1. ilmenite cadmium metastannate, wavelength: 405, thickness: 400, diameter: 20, bias: 0.8, gap: HSE06, bands: semilocal, shift: 0.08: HSE06, with r2SCAN's spin-orbit correction and a shift set by hand (remark: with an input set by hand) calculated band gap in the photodiode 2.87 eV
2. OsSbSe (space group P21/c), wavelength: 620, thickness: 2500, diameter: 30, bias: 5, gap: HSE06, bands: semilocal: HSE06, with r2SCAN's spin-orbit correction calculated band gap in the photodiode 1.69 eV